Compound, Space group, Functional, Remark, Result
orthorhombic In5P3S3, Pmm2, r2SCAN and r2SCAN+rVV10, signs depend on the cell's orientation, electrons' part of the Pockels coefficient (r51) -2.99 pm/V; electrons' part of the Pockels coefficient (r13) -2.90 pm/V; electrons' part of the Pockels coefficient (r23) 2.55 pm/V; electrons' part of the Pockels coefficient (r42) 2.52 pm/V; electrons' part of the Pockels coefficient (r33) -0.47 pm/V
monoclinic Ag3PdF7, Cm, r2SCAN meta-GGA, signs depend on the cell's orientation, electrons' part of the Pockels coefficient (r51) -6.84 pm/V; electrons' part of the Pockels coefficient (r31) 2.25 pm/V; electrons' part of the Pockels coefficient (r33) -6.68 pm/V; electrons' part of the Pockels coefficient (r21) 1.13 pm/V; electrons' part of the Pockels coefficient (r62) 1.35 pm/V; electrons' part of the Pockels coefficient (r13) -7.47 pm/V
rhombohedral SrCaTeSe, R3m, r2SCAN and r2SCAN+rVV10, signs depend on the cell's orientation, electrons' part of the Pockels coefficient (r33) 0.03 pm/V; electrons' part of the Pockels coefficient (r13) -0.02 pm/V; electrons' part of the Pockels coefficient (r22) 0.01 pm/V; electrons' part of the Pockels coefficient (r51) -0.02 pm/V
orthorhombic LaV3O9, C222_1, r2SCAN meta-GGA, signs depend on the cell's orientation, electrons' part of the Pockels coefficient (r41) 0.71 pm/V; electrons' part of the Pockels coefficient (r52) 0.69 pm/V; electrons' part of the Pockels coefficient (r63) 0.62 pm/V
Cu2InAlS4, I-4, r2SCAN meta-GGA, signs depend on the cell's orientation, electrons' part of the Pockels coefficient (r51) 1.29 pm/V; electrons' part of the Pockels coefficient (r13) 1.28 pm/V; electrons' part of the Pockels coefficient (r41) -0.19 pm/V; electrons' part of the Pockels coefficient (r63) -0.18 pm/V
α-ZnP2, P4_32_12, r2SCAN meta-GGA, signs depend on the cell's orientation, electrons' part of the Pockels coefficient (r41) 0.00 pm/V
CaYAsSe, R3m, r2SCAN and r2SCAN+rVV10, signs depend on the cell's orientation, electrons' part of the Pockels coefficient (r22) -1.27 pm/V; electrons' part of the Pockels coefficient (r13) 0.45 pm/V; electrons' part of the Pockels coefficient (r33) -0.09 pm/V; electrons' part of the Pockels coefficient (r51) 0.52 pm/V
ZnBeS2, P-4m2, r2SCAN meta-GGA, signs depend on the cell's orientation, electrons' part of the Pockels coefficient (r51) 0.73 pm/V; electrons' part of the Pockels coefficient (r13) 0.75 pm/V